Compound, Space group, Case, Method, Remark, Result
"melt-quenched amorphous Fe–Zr–B (67 at.% Fe, 20 at.% Zr and 13 at.% B)", -, -, DFT-r2SCAN, a learned potential made the glass, harmonic phonon specific heat at 100 K 0.230 J g⁻¹ K⁻¹; harmonic phonon specific heat at 150 K 0.305 J g⁻¹ K⁻¹; harmonic phonon specific heat at 200 K 0.347 J g⁻¹ K⁻¹; harmonic phonon specific heat at 250 K 0.372 J g⁻¹ K⁻¹; harmonic phonon specific heat at 300 K 0.388 J g⁻¹ K⁻¹; harmonic phonon specific heat at 400 K 0.406 J g⁻¹ K⁻¹
Mg5(BO3)3F, "Pnma, #62", -, DFT-r2SCAN, -, highest polar longitudinal optical phonon frequency 1423 1/cm
Sc3MgCo2, "P4/mmm, #123", -, DFT-r2SCAN, -, magnetic moment 0.18 μ_B/atom
VW2Ru5B2, "P4/mbm, #127", -, DFT-r2SCAN, -, magnetic moment 0.00 μ_B/atom
Li5NBr2, Immm, electrons, HSE06 with spin–orbit coupling, -, peak thermoelectric power factor per relaxation time at 600 K for a thermopower magnitude of 100 μV/K or more 6.9 ×10¹⁰ W/(m K² s); peak thermoelectric power factor per relaxation time at 900 K for a thermopower magnitude of 100 μV/K or more 14 ×10¹⁰ W/(m K² s)
CeCm2O6, "P-3m1, #164", -, DFT-r2SCAN, -, Cm–O nearest-neighbor distance 2.34 Å; Ce–O nearest-neighbor distance 2.35 Å
SrYAl4, "F-43m, #216", +0.5% biaxial strain in the (110) plane, DFT (LDA), -, theoretical bandgap energy 0.00 eV
VCuTe2, "P21/m, #11", -, PBEsol+DMFT, -, largest long-lived d-shell local moment in the paramagnetic state 2.281 μB; largest instantaneous d-shell magnetic moment 2.723 μB